Simulation summary

## Ti₃Ge (I4̄), one germanium and one titanium atom with their lattice sites swapped, charge: 0
r²SCAN results
energy to exchange two nearby atoms: 2.16 eV

## pentlandite-type PdCo₈S₈, one cobalt and one palladium atom with their lattice sites swapped, charge: 0
r²SCAN results
energy to exchange two nearby atoms: 0.70 eV

## Bi2Fe4O9 (Pbam), Bi and Fe on each other's sites, charge: 0
r2SCAN+U results
energy to exchange two nearby atoms: 2.13 eV

## B2 NiMn, one manganese and one nickel atom with their lattice sites swapped, charge: 0
r²SCAN results
energy to exchange two nearby atoms: 1.44 eV